First-principles data

Ni3In in Pm-3m (+1.5% shear strain between [001] and [110]) was studied in PBEsol+DMFT, where its largest lasting magnetic moment of any d shell in the paramagnetic regime equals 0.202 Bohr magnetons, its maximum equal-time d-shell moment equals 1.000 Bohr magnetons and its ratio of the quasiparticle effective mass to the band mass equals 1.903.

Within PBEsol+DMFT, Cs2CoF5 in P4/mmm is found to have a largest lasting magnetic moment of any d shell in the paramagnetic regime of 3.810 Bohr magnetons and a maximum equal-time d-shell moment of 3.832 Bohr magnetons.

Within PBEsol+DMFT, PtCo3Pd in Imm2 is found to have a largest lasting magnetic moment of any d shell in the paramagnetic regime of 1.410 Bohr magnetons, a maximum equal-time d-shell moment of 1.822 Bohr magnetons and a ratio of the quasiparticle effective mass to the band mass of 3.381.

Mn4Pt5 in I4/mmm was studied in PBEsol+DMFT (remark: not the ground state), where its largest lasting magnetic moment of any d shell in the paramagnetic regime equals 3.809 Bohr magnetons and its maximum equal-time d-shell moment equals 3.932 Bohr magnetons.

Within PBEsol+DMFT, Pb substituting for Nb in A15 Nb3Pt (16.7% Pb) is found to have a largest lasting magnetic moment of any d shell in the paramagnetic regime of 0.173 Bohr magnetons and a maximum equal-time d-shell moment of 1.765 Bohr magnetons.

Within PBEsol+DMFT, TiW2N3 in P6_3mc (on the lattice of TiNb2N3) is found to have a largest lasting magnetic moment of any d shell in the paramagnetic regime of 0.000 Bohr magnetons, a maximum equal-time d-shell moment of 1.354 Bohr magnetons and a ratio of the quasiparticle effective mass to the band mass of 1.031.

FeWP2 in P63/mmc was studied in PBEsol+DMFT, where its largest lasting magnetic moment of any d shell in the paramagnetic regime equals 0.375 Bohr magnetons, its maximum equal-time d-shell moment equals 1.663 Bohr magnetons and its ratio of the quasiparticle effective mass to the band mass equals 1.378.

La2CrAlO6 in P4/mmm was studied in PBEsol+DMFT (remark: not the ground state), where its largest lasting magnetic moment of any d shell in the paramagnetic regime equals 2.843 Bohr magnetons and its maximum equal-time d-shell moment equals 2.998 Bohr magnetons.

Within PBEsol+DMFT, HfNiP in P-6m2 (+1.2% biaxial strain in the (0001) plane) is found to have a largest lasting magnetic moment of any d shell in the paramagnetic regime of 0.042 Bohr magnetons, a maximum equal-time d-shell moment of 0.987 Bohr magnetons and a ratio of the quasiparticle effective mass to the band mass of 1.076.

Sc2NbSiO7 in Cm was studied in PBEsol+DMFT, where its largest lasting magnetic moment of any d shell in the paramagnetic regime equals 0.760 Bohr magnetons and its maximum equal-time d-shell moment equals 1.487 Bohr magnetons.

Ta2W3Nb2 in R-3m was studied in PBEsol+DMFT, where its largest lasting magnetic moment of any d shell in the paramagnetic regime equals 0.086 Bohr magnetons, its maximum equal-time d-shell moment equals 1.713 Bohr magnetons and its ratio of the quasiparticle effective mass to the band mass equals 1.027.

BaCr2O5 in Pmmn (+4.5% uniaxial strain along [001]) was studied in PBEsol+DMFT, where its largest lasting magnetic moment of any d shell in the paramagnetic regime equals 1.922 Bohr magnetons and its maximum equal-time d-shell moment equals 2.288 Bohr magnetons.

MgCo2B2 in I4/mmm was studied in PBEsol+DMFT, where its largest lasting magnetic moment of any d shell in the paramagnetic regime equals 0.055 Bohr magnetons, its maximum equal-time d-shell moment equals 1.374 Bohr magnetons and its ratio of the quasiparticle effective mass to the band mass equals 1.234.

Within PBEsol+DMFT, Rh2In3 in P-3m1 (-0.8% uniaxial strain along [0001]) is found to have a largest lasting magnetic moment of any d shell in the paramagnetic regime of 0.068 Bohr magnetons, a maximum equal-time d-shell moment of 1.132 Bohr magnetons and a ratio of the quasiparticle effective mass to the band mass of 1.083.

Within PBEsol+DMFT, VMo2TaS8 in Pmm2 is found to have a largest lasting magnetic moment of any d shell in the paramagnetic regime of 0.279 Bohr magnetons and a maximum equal-time d-shell moment of 1.796 Bohr magnetons.

In substituting for Ni in FePt2Ni in P4/mmm (1 in 8) was studied in PBEsol+DMFT, where its largest lasting magnetic moment of any d shell in the paramagnetic regime equals 2.829 Bohr magnetons and its maximum equal-time d-shell moment equals 2.987 Bohr magnetons.

Within PBEsol+DMFT, the (110) facet of Mn2Fe2PdNi3 in P4/mmm (5.6 Å film) is found to have a largest lasting magnetic moment of any d shell in the paramagnetic regime of 3.876 Bohr magnetons and a maximum equal-time d-shell moment of 3.964 Bohr magnetons.

SnTa2TiO8 in P2/m (at 7.5 GPa) was studied in PBEsol+DMFT, where its largest lasting magnetic moment of any d shell in the paramagnetic regime equals 0.856 Bohr magnetons and its maximum equal-time d-shell moment equals 1.344 Bohr magnetons.

WRuCoCu in Pmmm was studied in PBEsol+DMFT, where its largest lasting magnetic moment of any d shell in the paramagnetic regime equals 0.128 Bohr magnetons, its maximum equal-time d-shell moment equals 1.492 Bohr magnetons and its ratio of the quasiparticle effective mass to the band mass equals 1.212.

Within PBEsol+DMFT, MoInF6 in Fm-3m is found to have a largest lasting magnetic moment of any d shell in the paramagnetic regime of 2.884 Bohr magnetons and a maximum equal-time d-shell moment of 2.973 Bohr magnetons.

Within PBEsol+DMFT, LiZrRhPb in F-43m is found to have a largest lasting magnetic moment of any d shell in the paramagnetic regime of 0.000 Bohr magnetons and a maximum equal-time d-shell moment of 1.184 Bohr magnetons.

Pt substituting for Cu in La2CoCuC in P4/mmm (1 in 6) was studied in PBEsol+DMFT, where its largest lasting magnetic moment of any d shell in the paramagnetic regime equals 0.236 Bohr magnetons and its maximum equal-time d-shell moment equals 1.501 Bohr magnetons.

Within PBEsol+DMFT, SmCoGe in P4/nmm is found to have a largest lasting magnetic moment of any d shell in the paramagnetic regime of 0.283 Bohr magnetons, a maximum equal-time d-shell moment of 1.437 Bohr magnetons and a ratio of the quasiparticle effective mass to the band mass of 1.301.

TiHf2VO8 in C222 (+1% biaxial strain in the (100) plane) was studied in PBEsol+DMFT, where its largest lasting magnetic moment of any d shell in the paramagnetic regime equals 0.987 Bohr magnetons and its maximum equal-time d-shell moment equals 1.538 Bohr magnetons.

Mo2CoGe in F-43m (on the lattice of Fe2CoGe) was studied in PBEsol+DMFT, where its largest lasting magnetic moment of any d shell in the paramagnetic regime equals 0.283 Bohr magnetons, its maximum equal-time d-shell moment equals 1.689 Bohr magnetons and its ratio of the quasiparticle effective mass to the band mass equals 1.311.

Within PBEsol+DMFT, γ-molybdenum monocarbide in P-6m2 is found to have a largest lasting magnetic moment of any d shell in the paramagnetic regime of 0.030 Bohr magnetons, a maximum equal-time d-shell moment of 1.704 Bohr magnetons and a ratio of the quasiparticle effective mass to the band mass of 1.061.

Within PBEsol+DMFT, NiPtB2 in I-4m2 (at 4.5 GPa) is found to have a largest lasting magnetic moment of any d shell in the paramagnetic regime of 0.039 Bohr magnetons, a maximum equal-time d-shell moment of 1.029 Bohr magnetons and a ratio of the quasiparticle effective mass to the band mass of 1.098.

Hf4CoSe8 in C2/m was studied in PBEsol+DMFT, where its largest lasting magnetic moment of any d shell in the paramagnetic regime equals 1.805 Bohr magnetons and its maximum equal-time d-shell moment equals 1.924 Bohr magnetons.

Co2PdPt4 in I4mm was studied in PBEsol+DMFT, where its largest lasting magnetic moment of any d shell in the paramagnetic regime equals 1.716 Bohr magnetons and its maximum equal-time d-shell moment equals 1.942 Bohr magnetons.

Within PBEsol+DMFT, TaNbC in P31m is found to have a largest lasting magnetic moment of any d shell in the paramagnetic regime of 0.079 Bohr magnetons, a maximum equal-time d-shell moment of 1.689 Bohr magnetons and a ratio of the quasiparticle effective mass to the band mass of 1.044.

The (110) facet of Hf3MnN in Cmcm (12.4 Å film) was studied in PBEsol+DMFT, where its largest lasting magnetic moment of any d shell in the paramagnetic regime equals 3.561 Bohr magnetons and its maximum equal-time d-shell moment equals 3.686 Bohr magnetons.

Zr2NiSi2 in P4/mbm was studied in PBEsol+DMFT, where its largest lasting magnetic moment of any d shell in the paramagnetic regime equals 0.043 Bohr magnetons, its maximum equal-time d-shell moment equals 1.023 Bohr magnetons and its ratio of the quasiparticle effective mass to the band mass equals 1.097.